Calculated properties

LDA gives Co6NiTa2Si2 in P3m1, #156 a N(E) within ~0.4 eV of EF of 0.924 states/eV per atom.
PBEsol predicts that a Sb_{Ta} center (site 4 of 4) in a sheet of Ta4WSe10 (sublattice concentration 1/8) has a N(E) within ~0.4 eV of EF of 0.460 states/eV per atom.
PBEsol+SOC gives TiV2SnS8 in P2/m, #10 a N(E) within ~0.4 eV of EF of 0.541 states/eV per atom, a largest atomic spin magnetic moment of 1.012 μB and a max. abs. orbital moment on a single atom of 0.025 μB.
SCAN predicts that BaPt4O8 in R-3m (remark: doubtful: a missing or small moment may come from starting with too little spin, or none) has a N(E) within ~0.4 eV of EF of 0.635 states/eV per atom.
LDA predicts that MgZr3 in Fmmm has a N(E) within ~0.4 eV of EF of 1.025 states/eV per atom.
LDA gives CrPt3 in I4/mmm, #139 a N(E) within ~0.4 eV of EF of 1.133 states/eV per atom and a largest atomic spin magnetic moment of 2.350 μB. In the lab, CrPt3 (Pm-3m) shows an ordered moment of 2.22 μB (for Cr, 300 K, ordered alloy).
LDA gives SnGe6C in Pm, #6 a N(E) within ~0.4 eV of EF of 0.161 states/eV per atom.
r2SCAN+SOC gives Al substituting for Si (9-fold site) in ScRh3Si7 in R-3c (1 in 28) a N(E) within ~0.4 eV of EF of 0.095 states/eV per atom.
r2SCAN predicts that an In_{Se}[0] center in In4Sb3Se in I-42m, #121 (32 atoms per supercell) has a N(E) within ~0.4 eV of EF of 0.158 states/eV per atom.
optPBE-vdW gives a Ca_{Zn}[0] center in CaLaZn in I4mm, #107 (27 atoms per supercell) a N(E) within ~0.4 eV of EF of 1.113 states/eV per atom.
r2SCAN+SOC predicts that Mo3Al8 in C2/m has a N(E) within ~0.4 eV of EF of 0.169 states/eV per atom.
r2SCAN predicts that an Ag_{Cu} center (site 1 of 2) in SrCu3 in R-3m, #166 (sublattice concentration 1/24) has a N(E) within ~0.4 eV of EF of 0.368 states/eV per atom.
r2SCAN gives a neutral C vacancy (next to 3 Mo, 2 Nb and 1 Ti) in TiMo2NbC4 in P-1 (32-atom cell) a N(E) within ~0.4 eV of EF of 0.305 states/eV per atom.
optPBE-vdW gives Y4GeBiSe2 in Imma, #74 (ε_biax = -3% in the (001) plane, all other strains zero) a N(E) within ~0.4 eV of EF of 0.282 states/eV per atom.
PBEsol gives Mn2Co2PtNi3 in C2/m, #12 (remark: not the ground state) a N(E) within ~0.4 eV of EF of 1.355 states/eV per atom and a largest atomic spin magnetic moment of 3.103 μB.
TM predicts that UGe3 in Pm-3m, #221 has a N(E) within ~0.4 eV of EF of 1.009 states/eV per atom.